Task: estimate the DFT (PBEsol) result for Si4 Ti3 V1 (Pmmm).
Answer: cell volume V (8 atoms) 110.1 Å³

Q: What does SCAN+rVV10 give for InGaN2 (P-4m2)?
A: The cell volume V is 53.16 Å³ and the number of formula units Z is 1.

Q: What does MACE-MPA-0 (machine-learned potential) give for As1 Cd1 Ga1 S1 (R3m)?
A: The cell volume V (hexagonal axes) is 301.7 Å³ and the number of atoms in the cell is 12.

Task: estimate the GFN1-xTB (tight binding) result for Nb7 Ta1 (I4/mmm).
Answer: cell volume V (16 atoms) 300.1 Å³

Q: What does SevenNet-0 (machine-learned potential) give for O5 Sc2 Zn2 (P63/mmc)?
A: The volume of the unit cell is 227.8 Å³ and the number of atoms in the cell is 18.

Q: What does r2SCAN meta-GGA give for Au1 Cu5 (P-62m)?
A: The unit cell volume (6 atoms) is 75.39 Å³.

Task: estimate the r²SCAN+D4 result for F2 O1 Pt1 (C2/m).
Answer: cell volume V 194.4 Å³ and number of atoms in the cell 16

Task: estimate the DFT (PBE) result for F2 H1 In1 (P4/mmm).
Answer: cell volume (4 atoms) 67.12 Å³

Q: What does DFT (PBEsol) give for Ca2SnTe3 (P-3m1) (remark: doubtful: it relaxed to a cell whose proportions differ from the given one's by over 8%)?
A: The conventional cell volume (6 atoms) is 188.7 Å³ and the volume per atom is 31.45 Å³.

Q: What does r2SCAN meta-GGA give for Co2 In1 Se4 (Pmn21)?
A: The unit-cell volume (14 atoms) is 342.9 Å³ and the volume per atom is 24.49 Å³.

Q: What does BLYP give for Ge2 Si2 Ta1 Ti3 (Pmmm)?
A: The volume of the conventional unit cell is 134.0 Å³ and the number of atoms in the cell is 8.

Task: estimate the PET-OMat-S (machine-learned potential) result for B6 Nb2 Sc1 (P6/mmm).
Answer: cell volume (9 atoms) 84.99 Å³

Task: estimate the DFT-LDA result for Al1 Ga3 In2 Zn2 (Immm).
Answer: volume of the conventional unit cell 289.7 Å³ and number of atoms in the cell 16

Q: What does DFT (PBEsol) give for Ga3As2PO12 (C2)?
A: The unit cell volume (36 atoms) is 488.3 Å³.

Task: estimate the DFT (PBEsol) result for As2 Au2 Ba1 Ca1 (C2/m).
Answer: volume of the unit cell 287.2 Å³ and number of formula units Z 2

Task: estimate the EAM (force field) result for Co12 Ta1 Ti1 W2 (Amm2).
Answer: unit-cell volume (32 atoms) 396.8 Å³ and volume per atom 12.40 Å³